Computed values

HSE06 gives triclinic LiAg<sub>2</sub>PdBr<sub>6</sub> (P1) a calculated lowest direct bandgap of 1.30 eV.

HSE06 gives cubic Ac<sub>2</sub>AlRhO<sub>6</sub> (Fm-3m) a calculated lowest direct bandgap of 3.11 eV, a calculated band gap in the presence of spin-orbit coupling of 3.06 eV and a calculated lowest direct energy gap with spin–orbit effects of 3.06 eV.

HSE06 predicts that monoclinic Ca<sub>3</sub>BiP (P2<sub>1</sub>/m) has a calculated lowest direct bandgap of 0.81 eV, a calculated band gap in the presence of spin-orbit coupling of 0.67 eV and a calculated lowest direct energy gap with spin–orbit effects of 0.67 eV.

HSE06 gives CsSrNp2O7 (P4/mmm) a calculated lowest direct bandgap of 2.32 eV.

HSE06 gives trigonal Ba<sub>3</sub>Ta<sub>2</sub>VO<sub>9</sub> (P-3m1) a calculated lowest direct bandgap of 2.19 eV and a calculated band gap in the presence of spin-orbit coupling of 1.92 eV.

HSE06 gives orthorhombic SrCuNi<sub>2</sub>F<sub>8</sub> (Cmmm) a calculated lowest direct bandgap of 4.54 eV.

r2SCAN+rVV10 predicts that monoclinic C<sub>8</sub>H<sub>18</sub>O<sub>4</sub>S<sub>4</sub> (C2/c) has a calculated lowest direct bandgap of 4.31 eV.

HSE06 gives triclinic BaY<sub>3</sub>F<sub>11</sub> (P-1) a calculated lowest direct bandgap of 9.51 eV and a calculated band gap in the presence of spin-orbit coupling of 9.49 eV.